Simulation summary

| compound | symmetry | method | unit-cell volume (Z = 2) [Å³] |
|---|---|---|---|
| tetragonal LaSeS | No. 129 | r²SCAN | 145.4 |